First-principles data

Formula & Space group & Method & Remark & Result \\
\hline
SrAg$_{2}$SnS$_{3}$Se & P2$_{1}$, monoclinic & r²SCAN & - & cell volume V (16 atoms) 397.5 Å³; volume per atom 24.85 Å³ \\
ZrSnSi$_{2}$O$_{8}$ & Pm, monoclinic & MACE-MPA-0 (machine-learned potential) & - & unit cell volume (Z = 1) 124.8 Å³ \\
scandium hafnium phosphide (ScHfP) & P4/nmm, tetragonal & PBEsol & - & unit-cell volume 109.0 Å³; number of atoms in the cell 6 \\
scandium aluminum oxide (Sc$_{9}$Al$_{3}$O$_{2}$) & P$\bar{3}$m1, trigonal & r²SCAN & - & conventional cell volume 256.9 Å³; number of atoms in the cell 14 \\
famatinite-type Cu$_{3}$AsSe$_{4}$ & - & r2SCAN+D4 & - & cell volume V (16 atoms) 337.5 Å³ \\
La$_{10}$OSe$_{14}$ & I4$_{1}$/acd, tetragonal & revTPSS & - & cell volume (Z = 8) 5326 Å³ \\
Co-Ru-Pd compound CoRu$_{2}$Pd & P4/mmm, tetragonal & PBEsol & - & volume of the conventional unit cell (Z = 1) 51.31 Å³; volume per atom 12.83 Å³ \\
W-Mo compound WMo & Cmmm, orthorhombic & PBEsol & - & volume of the conventional unit cell (4 atoms) 62.06 Å³ \\
Al$_{3}$BN$_{2}$As$_{2}$ & Cm, monoclinic & PET-OMat-S (machine-learned potential) & - & unit-cell volume 228.2 Å³; number of atoms in the cell 16 \\
Ba-Ga-Al compound BaGaAl & P4/nmm, tetragonal & PBEsol & - & unit cell volume (6 atoms) 160.2 Å³ \\
potassium nickel phosphide (K$_{4}$NiP$_{2}$) & R$\bar{3}$m, rhombohedral & PBEsol & not the ground state & unit cell volume (hexagonal axes) 671.4 Å³; number of formula units Z 3 \\
Ca7CdO8 & Fm-3m & r²SCAN & - & unit cell volume 874.2 Å³; number of formula units Z 4 \\
hafnium zinc nitride (Hf$_{2}$ZnN) & Cmcm, orthorhombic & PBEsol & - & volume of the unit cell 244.2 Å³; number of formula units Z 4 \\
gallium aluminum arsenide (GaAlAs$_{2}$) & P3m1, trigonal & CHGNet 0.3.0 (machine-learned potential) & - & unit cell volume 189.6 Å³; number of formula units Z 2; volume per atom 23.70 Å³ \\
ruthenium cobalt nickel silicide (RuCoNi$_{2}$Si$_{8}$) & P2/m, monoclinic & PET-OMat-S (machine-learned potential) & - & volume of the conventional unit cell 164.3 Å³; number of atoms in the cell 12 \\
RbNi2AsP & P4/nmm & r²SCAN & - & volume of the unit cell (10 atoms) 205.0 Å³; volume per atom 20.50 Å³ \\